DFT results

Na2CeCu2S4 (C2/m) by r²SCAN -> electric field gradient (EFG) Vzz at sodium nuclei 0.55 ×10²¹ V/m², EFG asymmetry (Na) 0.33, Na NQCC (absolute value) 1.38 MHz, highest Na NQR frequency 0.703 MHz, electric field gradient (EFG) Vzz at copper nuclei 1.20 ×10²¹ V/m², EFG asymmetry (Cu) 0.57
LiLaZr2N4 (Cmcm) by r²SCAN -> electron band mass 0.42 m_0
YAgS2, thin film exposing the (001) face, ca. 12 Å thick, in the ordered crystal's own setting, outermost S sites occupied by Te by r²SCAN -> CBM depth below vacuum 3.86 eV
Ga3AlAs3Sb (R3m), point defect Se_As (site 2 of 3), site fraction 1/12 by GGA-PBEsol (remark: doubtful) -> ΔE_sub 0.15 eV
C12H6N2O4Pb (Pmn21) by r²SCAN and r²SCAN+rVV10 (remark: signs depend on the cell's orientation) -> electronic term of the EO tensor element r33 -1.42 pm/V, electronic term of the EO tensor element r23 0.81 pm/V, electronic term of the EO tensor element r42 0.66 pm/V, electronic term of the EO tensor element r13 0.36 pm/V, electronic term of the EO tensor element r51 0.55 pm/V
SrHfPb2O6 (F-43m), with the lattice vectors of CaHfPb2O6 by HSE06+BSE -> optical reflectivity at a wavelength of 589 nm 16.71 %, 589 nm refractive index 2.383
YSc2MgZn4 (R-3m) by r²SCAN -> ρλ along the worst axis 17.2 ×10⁻¹⁶ Ω m²
Ag2ZrSn (P4/mmm) by r²SCAN -> mean atomic volume 20.0 Å^3/atom
nickel(III) sulfide (R-3c) by r²SCAN -> mean imaginary dielectric constant ε₂ due to interband transitions at wavelengths of 800 to 2500 nm 45
iodyl disulfate (P21/c), point defect Li_i by r²SCAN+rVV10 with HSE06 band edges (remark: further charges may be stable) -> no. of unpaired e⁻ (charge +1) 0.00, no. of unpaired e⁻ (charge 0) 1
LiZrRhPb (F-43m), (110) slab, 11.5 Å slab by HISS+SOC -> calculated band gap 0.23 eV
Hf3Ag4Ga4 (Immm), (001) slab by r²SCAN -> vacuum work function 4.26 eV